Simulation summary

According to PET-OMat-S (machine-learned potential), Heusler Ni2MnSb has a unit cell volume of 221.6 Å³ and a number of formula units Z of 4.
According to DFT-PBEsol, LiLuOF2 (Pbcm) has a unit cell volume (Z = 4) of 229.4 Å³.
According to r2SCAN+D3(BJ), monoclinic C2H4N2Te2 (#14) has a conventional cell volume (20 atoms) of 319.1 Å³.
At the mBEEF level, PdNi2InSb (P3m1) shows a unit cell volume of 80.59 Å³, a number of formula units Z of 1 and a volume per atom of 16.12 Å³.
At the r2SCAN+rVV10 level, BaAg2Bi2 (P4/nmm) shows a unit cell volume (10 atoms) of 289.2 Å³.
According to optB88-vdW, trigonal Mo2SSe3 (#156) has a unit cell volume of 124.7 Å³, a number of formula units Z of 1 and a volume per atom of 20.79 Å³.
According to hybrid DFT (HSE06), monoclinic Ca2Mg2PAsI2 (#10) has a volume of the conventional unit cell of 225.3 Å³ and a number of atoms in the cell of 8.
According to hybrid DFT (HSE06), HfTaNbWC4 (Cm) has a volume of the conventional unit cell of 177.5 Å³ and a number of formula units Z of 2.
According to DFT (r2SCAN), A15 trichromium silicide has a cell volume V (8 atoms) of 89.46 Å³.
According to r2SCAN+rVV10, monoclinic Ga2TaTe5 (gallium tantalum telluride) (#11) has a volume of the conventional unit cell of 488.2 Å³ and a number of formula units Z of 2.
At the MACE-MPA-0 (machine-learned potential) level, orthorhombic Ag-Sn compound AgSn (#63) shows a cell volume V of 181.6 Å³ and a number of atoms in the cell of 8.
At the DFT-PBEsol level, BIBO (bismuth triborate) shows a conventional cell volume of 231.8 Å³ and a number of atoms in the cell of 20.
At the DFT (r2SCAN) level, Au3P3H4 (C2/c) shows a cell volume V of 892.4 Å³ and a number of atoms in the cell of 40.
According to DFT-PBE, TiSiC2 (P3m1) has a volume of the conventional unit cell of 189.8 Å³, a number of formula units Z of 4 and a volume per atom of 11.86 Å³.
According to DFT-PBEsol, tetragonal Sc-Pd-Ni compound Sc3PdNi2 (#123) has a cell volume of 95.73 Å³ and a number of atoms in the cell of 6.
According to AM05, AsSeI (P21/c) has a unit cell volume of 653.3 Å³, a number of atoms in the cell of 12 and a volume per atom of 54.44 Å³.